| Crystal | Space group | Case | Method | Remark | Result |
|---|---|---|---|---|---|
| praseodymium oxysulfide | P$\bar{3}$m1 | - | r²SCAN | 4f moments left out | net moment 0.0 μB per atom |
| Ti$_2$PbO$_6$ | C2/m | hydrogen interstitial | HSE06 | - | transition level above valence band (+1/0) 2.22 eV; transition level below conduction band (+1/0) 0.00 eV |
| Ni3Ga2 | R-3m | - | r²SCAN | - | bulk modulus 180 GPa |
| ZrSrTeO$_6$ | P312 | - | r²SCAN | - | energy of formation -2.6 eV per atom |
| MoMg$_3$ | Cmcm | - | r²SCAN | - | volume 19 Å³ per atom |
| Sn$_4$Ga$_4$Ba$_3$ | Immm | - | r²SCAN | - | mean Bader basin volume (Ba) 30.0 Å³; mean Bader basin volume (Ga) 25.6 Å³; mean Bader basin volume (Sn) 33.8 Å³ |
| palladium iodate | Pbca | - | MS2 | - | energy of formation -0.3 eV per atom |
| Ti3PtO | I4/mcm | - | r²SCAN | - | colour CIELAB (L*) 76; colour CIELAB (a*) 4; colour CIELAB (b*) 2; colour CIELAB (C*) 4 |